compound  space group  method  result
SrMgAg2Al2  C2/m  hybrid DFT (HSE06)  volume of the conventional unit cell 273.1 Å³; number of atoms in the cell 12
orthorhombic NbV3Si4  No. 47  PET-OMat-S (machine-learned potential)  unit cell volume 110.1 Å³; number of formula units Z 1
trigonal B2NP  No. 156  PET-OMat-S (machine-learned potential)  unit cell volume 35.20 Å³; number of formula units Z 1
trigonal Ba5C24F8  No. 147  DFT (r2SCAN)  volume of the unit cell (37 atoms) 494.3 Å³